Computed values

With r2SCAN+rVV10, we obtain for C16H16Cl4N2O6U [P-1] a minimum H–Cl interatomic distance of 2.45 angstrom.
With r2SCAN meta-GGA, we obtain for ordered ZrAsTe0.5Se0.5 [Imm2] a first-neighbor distance r(As–As) of 2.56 angstrom, a minimum Zr–Se interatomic distance of 2.82 angstrom, a minimum Zr–As interatomic distance of 2.84 angstrom and a minimum Zr–Te interatomic distance of 2.88 angstrom.
Calculations on ZrAgNaSe3 [P2_1/m] with r2SCAN meta-GGA yield a minimum Ag–Se interatomic distance of 2.57 angstrom, a minimum Zr–Se interatomic distance of 2.67 angstrom and a minimum Na–Se interatomic distance of 3.06 angstrom.
Calculations on CuLa3Se6 [P2_1/m] with r2SCAN+rVV10 yield a minimum Cu–Se interatomic distance of 2.38 angstrom, a first-neighbor distance r(Se–Se) of 2.46 angstrom and a minimum La–Se interatomic distance of 2.90 angstrom.
Calculations on Ba5MgAg4 [P4/mmm] with r2SCAN meta-GGA yield a minimum Ba–Ag interatomic distance of 3.52 angstrom and a minimum Ba–Mg interatomic distance of 3.77 angstrom.
With r2SCAN meta-GGA, we obtain for Au6Mg5Ca [P2/m] a minimum Mg–Au interatomic distance of 2.77 angstrom and a minimum Ca–Au interatomic distance of 2.95 angstrom.
Calculations on In2Pt2Sr [C2/m] with r2SCAN meta-GGA yield a minimum Pt–In interatomic distance of 2.72 angstrom and a minimum Sr–Pt interatomic distance of 3.12 angstrom.
Calculations on HfCoC [P-62m] with r2SCAN meta-GGA yield a minimum Co–C interatomic distance of 2.16 angstrom and a minimum Hf–C interatomic distance of 2.43 angstrom.
Calculations on ReLi4O5 [P-1] with r2SCAN meta-GGA yield a minimum Re–O interatomic distance of 1.85 angstrom and a minimum Li–O interatomic distance of 2.00 angstrom.
With r2SCAN+rVV10, we obtain for NpFrTe2 [P6_3/mmc] a minimum Np–Te interatomic distance of 3.18 angstrom and a minimum Fr–Te interatomic distance of 3.86 angstrom.
Calculations on Ni4Ca4Si3 [Cmcm] with r2SCAN meta-GGA yield a minimum Ni–Si interatomic distance of 2.32 angstrom, a minimum Ca–Si interatomic distance of 2.87 angstrom and a minimum Ca–Ni interatomic distance of 2.88 angstrom.
With r2SCAN meta-GGA, we obtain for CuCoScSi2 [I-4m2] a minimum Co–Si interatomic distance of 2.30 angstrom, a minimum Cu–Si interatomic distance of 2.30 angstrom and a minimum Sc–Si interatomic distance of 2.91 angstrom.
Calculations on Sn2Ni6B [Fm-3m] with r2SCAN meta-GGA yield a minimum Ni–B interatomic distance of 1.94 angstrom and a minimum Ni–Sn interatomic distance of 2.67 angstrom.
Calculations on KCsPo [P4/nmm] with r2SCAN+rVV10 yield a minimum K–Po interatomic distance of 3.54 angstrom and a minimum Cs–Po interatomic distance of 3.86 angstrom.
Calculations on Ni2TeSe [Amm2] with r2SCAN meta-GGA yield a minimum Ni–Se interatomic distance of 2.38 angstrom and a minimum Ni–Te interatomic distance of 2.51 angstrom.
With r2SCAN meta-GGA, we obtain for NiY2Si3 [P6/mmm] a minimum Ni–Si interatomic distance of 2.22 angstrom and a minimum Y–Si interatomic distance of 3.04 angstrom.
With r2SCAN meta-GGA, we obtain for RuLa3N [Pnma] a minimum La–N interatomic distance of 2.56 angstrom and a minimum La–Ru interatomic distance of 2.77 angstrom.
Calculations on Rb4PaNp3S8 [R-3m] with r2SCAN+rVV10 yield a minimum Pa–S interatomic distance of 2.78 angstrom, a minimum Np–S interatomic distance of 2.82 angstrom and a minimum Rb–S interatomic distance of 3.30 angstrom.
Calculations on PuAcNa2Se4 [P2/m] with r2SCAN+rVV10 yield a minimum Pu–Se interatomic distance of 2.96 angstrom, a minimum Na–Se interatomic distance of 3.02 angstrom and a minimum Ac–Se interatomic distance of 3.07 angstrom.
Calculations on Pt3Rh [Cmmm] with r2SCAN meta-GGA yield a first-neighbor distance r(Pt–Pt) of 2.76 angstrom and a first-neighbor distance r(Rh–Rh) of 2.76 angstrom.
Calculations on Ag2LaSr [Fm-3m] with r2SCAN meta-GGA yield a minimum La–Ag interatomic distance of 3.32 angstrom and a minimum Sr–Ag interatomic distance of 3.32 angstrom.
Calculations on Ni2La5Ge [I4/mcm] with r2SCAN meta-GGA yield a first-neighbor distance r(Ni–Ni) of 2.77 angstrom, a minimum La–Ni interatomic distance of 2.96 angstrom and a minimum La–Ge interatomic distance of 3.32 angstrom.
Calculations on PtCu2O4 [C2/m] with r2SCAN+U yield a minimum Cu–O interatomic distance of 1.87 angstrom and a minimum Pt–O interatomic distance of 2.01 angstrom.
With r2SCAN meta-GGA, we obtain for Mn2Ni5Si [Pbam] a minimum Ni–Si interatomic distance of 2.36 angstrom and a minimum Mn–Ni interatomic distance of 2.47 angstrom.
Calculations on NaPuWO8S [I-4] with r2SCAN meta-GGA yield a minimum S–O interatomic distance of 1.49 angstrom, a minimum W–O interatomic distance of 1.78 angstrom, a minimum Pu–O interatomic distance of 2.39 angstrom and a minimum Na–O interatomic distance of 2.48 angstrom.
With r2SCAN+rVV10, we obtain for K2ZnSnTe4 [I-42m] a minimum Zn–Te interatomic distance of 2.71 angstrom, a minimum Sn–Te interatomic distance of 2.77 angstrom and a first-neighbor distance r(K–K) of 3.55 angstrom.
Calculations on Ag2KSbSe4 [I-42m] with r2SCAN+rVV10 yield a minimum Sb–Se interatomic distance of 2.50 angstrom, a minimum Ag–Se interatomic distance of 2.69 angstrom and a minimum K–Se interatomic distance of 3.33 angstrom.
With r2SCAN meta-GGA, we obtain for Sn4Pd2Ba3 [C2/m] a minimum Pd–Sn interatomic distance of 2.64 angstrom and a minimum Ba–Sn interatomic distance of 3.61 angstrom.
Calculations on SrNiGa3 [I4mm] with r2SCAN meta-GGA yield a minimum Ni–Ga interatomic distance of 2.40 angstrom and a minimum Sr–Ga interatomic distance of 3.21 angstrom.
Calculations on Zr4PN3 [P6_3/mmc] with r2SCAN meta-GGA yield a minimum Zr–N interatomic distance of 2.27 angstrom and a minimum Zr–P interatomic distance of 2.63 angstrom.
Calculations on CoVB2 [Pnma] with r2SCAN meta-GGA yield a first-neighbor distance r(B–B) of 1.79 angstrom, a minimum Co–B interatomic distance of 1.95 angstrom and a minimum V–B interatomic distance of 2.25 angstrom.
With r2SCAN+rVV10, we obtain for La3SnO [P-1] a minimum La–O interatomic distance of 2.29 angstrom and a minimum La–Sn interatomic distance of 3.29 angstrom.